Task: estimate the r2SCAN meta-GGA result for Al1 Hf1 Ir2 (space group P4/mmm, No. 123).
Answer: plasma energy 5.13 eV, vF,rms 8.06 ×10⁵ m/s, product of resistivity and mean free path 15.7 ×10⁻¹⁶ Ω m², lowest plasma frequency ωp 1.91 eV, plasma frequency along the direction where it is highest 8.46 eV and resistivity–mean free path product along the best axis 5.96 ×10⁻¹⁶ Ω m²

Q: What does r2SCAN meta-GGA give for As3 Au1 (space group Pmm2, No. 25)?
A: The plasma energy is 7.40 eV, the vF,rms is 11.4 ×10⁵ m/s, the product of resistivity and mean free path is 10.7 ×10⁻¹⁶ Ω m², the lowest plasma frequency ωp is 6.36 eV, the plasma frequency along the direction where it is highest is 8.51 eV and the resistivity–mean free path product along the best axis is 8.42 ×10⁻¹⁶ Ω m².

Q: What does r2SCAN meta-GGA give for Al3 Ba1 Fe1 (space group Pm-3m, No. 221)?
A: The plasma energy is 2.00 eV, the vF,rms is 3.33 ×10⁵ m/s and the product of resistivity and mean free path is 44.5 ×10⁻¹⁶ Ω m².

Q: What does r2SCAN meta-GGA give for In3 Mn1 Pd4 (space group P4/mmm, No. 123)?
A: The plasma energy is 6.99 eV, the vF,rms is 9.35 ×10⁵ m/s, the product of resistivity and mean free path is 9.55 ×10⁻¹⁶ Ω m², the lowest plasma frequency ωp is 6.84 eV, the plasma frequency along the direction where it is highest is 7.07 eV and the resistivity–mean free path product along the best axis is 9.30 ×10⁻¹⁶ Ω m².

Q: What does r2SCAN meta-GGA give for Au3 Ba1 In4 (space group P4/mmm, No. 123)?
A: The plasma energy is 5.51 eV, the vF,rms is 8.54 ×10⁵ m/s, the product of resistivity and mean free path is 14.4 ×10⁻¹⁶ Ω m², the lowest plasma frequency ωp is 4.30 eV, the plasma frequency along the direction where it is highest is 6.02 eV and the resistivity–mean free path product along the best axis is 12.0 ×10⁻¹⁶ Ω m².

Q: What does r2SCAN meta-GGA give for W2RhPt6 (space group C2/m)?
A: The plasma energy is 5.16 eV, the vF,rms is 4.47 ×10⁵ m/s, the product of resistivity and mean free path is 8.84 ×10⁻¹⁶ Ω m², the lowest plasma frequency ωp is 3.45 eV, the plasma frequency along the direction where it is highest is 7.28 eV and the resistivity–mean free path product along the best axis is 4.66 ×10⁻¹⁶ Ω m².

Task: estimate the r2SCAN meta-GGA result for Ag2 Mg1 Zn2 (space group P4/mbm, No. 127).
Answer: plasma energy 6.05 eV, vF,rms 11.2 ×10⁵ m/s, product of resistivity and mean free path 16.1 ×10⁻¹⁶ Ω m², lowest plasma frequency ωp 5.86 eV, plasma frequency along the direction where it is highest 6.41 eV and resistivity–mean free path product along the best axis 14.3 ×10⁻¹⁶ Ω m²

Task: estimate the r2SCAN meta-GGA result for Au2 Ca3 Pd1 Sn3 (space group P-62m, No. 189).
Answer: plasma energy 3.97 eV, vF,rms 4.88 ×10⁵ m/s, product of resistivity and mean free path 17.4 ×10⁻¹⁶ Ω m², lowest plasma frequency ωp 3.92 eV, plasma frequency along the direction where it is highest 4.07 eV and resistivity–mean free path product along the best axis 16.4 ×10⁻¹⁶ Ω m²

Task: estimate the r2SCAN meta-GGA result for Mn1 N4 Nb2 Sr1 (space group Cmcm, No. 63).
Answer: plasma energy 1.09 eV, vF,rms 2.60 ×10⁵ m/s, product of resistivity and mean free path 126 ×10⁻¹⁶ Ω m², lowest plasma frequency ωp 0.44 eV, plasma frequency along the direction where it is highest 1.73 eV and resistivity–mean free path product along the best axis 55.8 ×10⁻¹⁶ Ω m²

Q: What does r2SCAN meta-GGA give for Pd4 Pt1 Zr2 (space group C2/m, No. 12)?
A: The plasma energy is 3.61 eV, the vF,rms is 4.97 ×10⁵ m/s, the product of resistivity and mean free path is 20.3 ×10⁻¹⁶ Ω m², the lowest plasma frequency ωp is 3.19 eV, the plasma frequency along the direction where it is highest is 3.88 eV and the resistivity–mean free path product along the best axis is 18.0 ×10⁻¹⁶ Ω m².

Task: estimate the r2SCAN meta-GGA result for Al1 Ca2 Ni6 Si1 (space group R-3, No. 148).
Answer: plasma energy 3.01 eV, vF,rms 2.77 ×10⁵ m/s, product of resistivity and mean free path 16.7 ×10⁻¹⁶ Ω m², lowest plasma frequency ωp 1.68 eV, plasma frequency along the direction where it is highest 3.50 eV and resistivity–mean free path product along the best axis 12.6 ×10⁻¹⁶ Ω m²

Q: What does r2SCAN meta-GGA give for Y3AgN (space group Imma)?
A: The plasma energy is 2.46 eV, the vF,rms is 2.52 ×10⁵ m/s, the product of resistivity and mean free path is 22.5 ×10⁻¹⁶ Ω m², the lowest plasma frequency ωp is 2.21 eV, the plasma frequency along the direction where it is highest is 2.61 eV and the resistivity–mean free path product along the best axis is 19.3 ×10⁻¹⁶ Ω m².

Q: What does r2SCAN meta-GGA give for V5MoAl2 (space group I4/mmm)?
A: The plasma energy is 2.63 eV, the vF,rms is 2.56 ×10⁵ m/s, the product of resistivity and mean free path is 19.5 ×10⁻¹⁶ Ω m², the lowest plasma frequency ωp is 1.98 eV, the plasma frequency along the direction where it is highest is 2.91 eV and the resistivity–mean free path product along the best axis is 16.7 ×10⁻¹⁶ Ω m².

Q: What does r2SCAN meta-GGA give for RhPd5 (space group P4/mmm)?
A: The plasma energy is 6.30 eV, the vF,rms is 4.53 ×10⁵ m/s, the product of resistivity and mean free path is 7.03 ×10⁻¹⁶ Ω m², the lowest plasma frequency ωp is 5.87 eV, the plasma frequency along the direction where it is highest is 6.50 eV and the resistivity–mean free path product along the best axis is 6.36 ×10⁻¹⁶ Ω m².

Task: estimate the r2SCAN meta-GGA result for Ga1 Mg2 Ni1 (space group P6_3/mmc, No. 194).
Answer: plasma energy 5.26 eV, vF,rms 7.54 ×10⁵ m/s, product of resistivity and mean free path 14.5 ×10⁻¹⁶ Ω m², lowest plasma frequency ωp 2.48 eV, plasma frequency along the direction where it is highest 6.19 eV and resistivity–mean free path product along the best axis 10.9 ×10⁻¹⁶ Ω m²

Q: What does r2SCAN meta-GGA give for In1 Ir1 Mg4 (space group C2/c, No. 15)?
A: The plasma energy is 3.50 eV, the vF,rms is 5.40 ×10⁵ m/s, the product of resistivity and mean free path is 23.4 ×10⁻¹⁶ Ω m², the lowest plasma frequency ωp is 3.25 eV, the plasma frequency along the direction where it is highest is 3.63 eV and the resistivity–mean free path product along the best axis is 21.5 ×10⁻¹⁶ Ω m².